First-principles data

Task: estimate the GGA-PBEsol result for a substitutional S impurity at the Se site (S_Se) (3-fold site) in a sheet of HfSe3 (sublattice concentration 1/48).
Answer: theoretical E_LUMO − E_HOMO 0.084 eV

Task: estimate the r2SCAN shifted to the HSE06 gap result for KHgAsO4 (I-4, #82).
Answer: refractive index extrapolated to infinite wavelength 1.71, optical dielectric constant 2.93, index of refraction at 589 nm 1.76, long-wavelength birefringence 0.055, birefringence Δn at 589 nm 0.055 and Abbe value 20

Task: estimate the r2SCAN+rVV10 result for C24H32CuN4O6 (100) (P-1, #2) (H (out of CH3) termination above H (out of CH2), CH (out of CH2), H, CO, CH2 (out of CH3) and H).
Answer: γ_surf 0.15 J m-2

Task: estimate the r2SCAN+rVV10 result for PaN(100) on SiO2(001) [P4_12_12].
Answer: d_min (film–substrate) 2.26 Å and interface dipole -3.11 eV